{"compound": "tetragonal Sc₃Ir₂Ga intermetallic", "space_group": "P4/mmm", "method": "vdW-DF3-opt1", "volume of the conventional unit cell (6 atoms) [Å³]": 101.3}
{"compound": "Eu4N3Cl", "space_group": "R-3m", "method": "r2SCAN", "unit cell volume (hexagonal axes, Z = 3) [Å³]": 444.7}
{"compound": "trigonal magnesium mercury silicide Mg₁₇HgSi₉", "space_group": "P31m", "method": "r2SCAN", "unit cell volume (Z = 1) [Å³]": 572.7, "volume per atom [Å³]": 21.21}
{"compound": "MgZnSe2", "space_group": "P63mc", "method": "PBE", "conventional cell volume [Å³]": 202.0, "number of formula units Z": 2}